DFT results

formula & space group & system & functional & remark & result & experiment \\
\hline
C5 V4 W1 & P-6m2 & - & AM05 & - & N(E) within ~0.2 eV of E$_F$ 0.913 states/eV per atom & - \\
Ir3 Nb3 Rh2 & Pmmm & - & r²SCAN & - & reflectance at 450 nm 62 %; reflectance at 550 nm 62 %; reflectance at 633 nm 61 %; reflectance at 650 nm 61 % & - \\
orthorhombic CoTe$_2$ & Pnnm & - & r²SCAN & - & shear modulus of elasticity 45.1 GPa; tensile modulus 113 GPa; Poisson's coefficient ν 0.25; calculated density 7.77 g/cc; inverse volume compressibility 75.1 GPa; universal elastic anisotropy (A$_U$) 0.10 & density 8 g/cm³ (marcasite, from X-ray cell) \\
Ce1 K3 La2 Te6 & C2/m & - & r2SCAN+rVV10 & - & effective electron mass in the a direction 12 mₑ; electron effective mass along [010] 13 mₑ & - \\
marcasite-type RuN$_2$ & - & - & GGA-PBEsol & - & V/N 8.8 Å³ per atom & - \\
DyOsB2 & Pnma & - & r²SCAN & - & resistivity ρ$_a$ at T = 300 K 130 μΩ·cm; b-axis resistivity at 300 K 170 μΩ·cm; ρ$_c$(300 K) 220 μΩ·cm & - \\
Al5 Cu5 Sc2 & Pmmm & - & r²SCAN & - & mean ε2 over 800–2500 nm (interband only, no Drude term) 21 & - \\
Dy1 Ga1 Pd1 & Pnma & - & r²SCAN & - & electron-phonon resistivity at 300 K 44.0 μΩ·cm & - \\
Y2PTe & P63/mmc & (10-10) surface, ending in Te (out of Y2Te) over 2 Y (out of Y2Te) and 2 P & r2SCAN+rVV10 & - & isotropic surface stress f (tensile positive) 1.0 N/m & - \\
ZnAs2O4 & P21/c & electrons & r2SCAN + spin-orbit coupling & - & Seebeck coefficient α for a doping density of 1e+18/cm³ at 600 K -684 μV/K; Seebeck coefficient α for a doping density of 1e+19/cm³ at 600 K -486 μV/K; Seebeck coefficient α for a doping density of 1e+20/cm³ at 600 K -290 μV/K; Seebeck coefficient α for a doping density of 1e+21/cm³ at 600 K -118 μV/K & - \\
W3VS8 & P-6m2 & - & HSE03 & - & total magnetic moment per atom 0.08 μB/atom & - \\
C$_{14}$H$_{14}$CuN$_2$O$_6$ & P-1 & - & r2SCAN+rVV10 & - & occupation n_2p per C atom 2.5; normalized first moment of the occupied C 2p projected density of states about the VBM -5.96 eV; occupation n_2p per O atom 4.7; normalized first moment of the occupied O 2p projected density of states about the VBM -4.55 eV & - \\
Bi3 Mn4 N1 O15 & P312 & - & r2SCAN+U+rVV10 & - & separation of the two highest valence bands in the VBM spin channel 0.44 eV & - \\
Ge2 Ho1 Rh1 & Immm & - & r²SCAN & - & intermediate principal plasma energy normalized to the largest 0.47; fraction of incident solar radiation absorbed by a flat surface 49 %; light transmittance τ$_v$ of a layer of thickness 10 nm under daylight illumination 27 %; −ε′/ε″ (633 nm) 0.00; R(633 nm) 46 %; polarised reflectance contrast ΔR at 633 nm 15 points & - \\
rutile TiO$_2$ & P4$_2$/mnm & complex of an Al-on-Ti substitution and a Ga-on-Ti substitution (Al$_\text{Ti}$–Ga$_\text{Ti}$) & HSE & sensitive to the host's soft mode; the host may rearrange around Al_Ti–Ga_Ti(+1) & association energy (positive means attraction) for Fermi level at the host's own trapped hole's level 0.56 eV & - \\
LaMgIn2 & Cmcm & - & r²SCAN & - & La 5d PDOS at E$_F$ (states/eV/La atom) 0.91; La 4f PDOS at E$_F$ (states/eV/La atom) 0.11; In 5s PDOS at E$_F$ (states/eV/In atom) 0.077; In 5p PDOS at E$_F$ (states/eV/In atom) 0.39 & - \\